{"compound": "Pt(NH3)4Cl2·4NH3", "space_group": "P21/c", "method": "r2SCAN+rVV10", "energy above hull [meV/atom]": 0.0, "cohesive energy [eV/atom]": 3.42, "density [g/cm³]": 2.08, "formation energy with spin-orbit coupling [eV/atom]": -0.469}
{"compound": "C10H12N4O5", "space_group": "P-1", "method": "r2SCAN+rVV10", "energy above hull [meV/atom]": 159, "cohesive energy [eV/atom]": 4.90, "density [g/cm³]": 1.69}
{"compound": "K6Te2Se", "space_group": "Immm", "method": "r2SCAN+rVV10", "energy above hull [meV/atom]": 6, "cohesive energy [eV/atom]": 2.70, "density [g/cm³]": 2.50, "formation energy with spin-orbit coupling [eV/atom]": -1.225}
{"compound": "K2MnP2O7", "space_group": "P2_1/c", "method": "r2SCAN+U", "energy above hull [meV/atom]": 0.0, "density [g/cm³]": 3.14}
{"compound": "SrCr4S7", "space_group": "P2_1", "method": "DFT (r2SCAN)", "energy above hull [meV/atom]": 28, "cohesive energy [eV/atom]": 4.29, "density [g/cm³]": 3.81}
{"compound": "Na6IrO6", "space_group": "R-3", "method": "DFT (r2SCAN)", "energy above hull [meV/atom]": 0.0, "cohesive energy [eV/atom]": 3.80, "density [g/cm³]": 4.27, "formation energy with spin-orbit coupling [eV/atom]": -1.454}
{"compound": "Cs2NpO2(SO4)2", "space_group": "P21/c", "method": "DFT (r2SCAN)", "energy above hull [meV/atom]": 0.0, "cohesive energy [eV/atom]": 4.87, "density [g/cm³]": 4.42, "formation energy with spin-orbit coupling [eV/atom]": -2.202}
{"compound": "Cs2InAcBr6", "space_group": "P2_1/c", "method": "r2SCAN+rVV10", "energy above hull [meV/atom]": 67, "cohesive energy [eV/atom]": 3.58, "density [g/cm³]": 4.33, "formation energy with spin-orbit coupling [eV/atom]": -1.880}